[PET-OMat-S (machine-learned potential)] Co3NiSi8 [Cmmm]: unit cell volume = 308.4 Å³, number of formula units Z = 2, volume per atom = 12.85 Å³
[r²SCAN] orthorhombic BiLiO2 [Ibam]: unit cell volume = 469.4 Å³, number of formula units Z = 8
[r²SCAN] triclinic Ta2Zr3Hf2ZnO16 [P1]: unit cell volume = 264.2 Å³, number of formula units Z = 1
[MACE-MPA-0 (machine-learned potential)] rhombohedral ordered Mg0.5Hg0.5Se0.25Te0.75 [R3m]: unit cell volume (hexagonal axes) = 822.6 Å³, number of atoms in the cell = 24, volume per atom = 34.28 Å³